Compound	Symmetry	Functional	Rashba parameter at the VBM (r2SCAN) [eV Å]	Valley splitting at the valence band maximum (r2SCAN) [meV]
Pb2InSe2Br	P3m1	r2SCAN with spin-orbit coupling	1.53	0.000
CaGaSiH	P3m1	r2SCAN with spin-orbit coupling	0.06	0.000